GGA-PBE gives lanthanum sulfide chloride (Pnma) a cell volume V of 303.1 Å³ and a number of formula units Z of 4. r²SCAN gives CsYH4 (P4/nbm) a cell volume V (Z = 2) of 203.8 Å³. r²SCAN gives ZnGaAlSeS₂Te (P1) a cell volume V of 169.9 Å³ and a number of atoms in the cell of 7. PET-OMat-S (machine-learned potential) predicts that Sn₂CSi₅ (Cmm2) has a cell volume V (16 atoms) of 331.8 Å³. LDA predicts that vanadium phosphide (I4₁md) has a cell volume V of 101.5 Å³, a number of formula units Z of 4 and a volume per atom of 12.68 Å³. BLYP gives Sc2Co4BCSi2 (Amm2) a cell volume V (Z = 2) of 239.5 Å³ and a volume per atom of 11.97 Å³. r²SCAN+rVV10 predicts that Na₃CrPu₂Te₆ (C2/m) has a cell volume V of 728.4 Å³ and a number of atoms in the cell of 24. GGA-PBEsol gives Sr₃Pt (P6₃22) a cell volume V of 323.3 Å³, a number of formula units Z of 2 and a volume per atom of 40.42 Å³. rSCAN gives Sn₂S₃Te (Ima2) a cell volume V (24 atoms) of 625.6 Å³ and a volume per atom of 26.07 Å³. GGA-PBE predicts that Ti₃W₅Cu₆ (P4mm) has a cell volume V of 203.1 Å³, a number of formula units Z of 1 and a volume per atom of 14.51 Å³. GGA-PBEsol gives Y₂AgO₄ (I4/mmm) a cell volume V (14 atoms) of 182.3 Å³ and a volume per atom of 13.02 Å³. r²SCAN predicts that LaBi₃Al₄O₁₂ (Im3̄m) has a cell volume V (Z = 2) of 426.5 Å³ and a volume per atom of 10.66 Å³.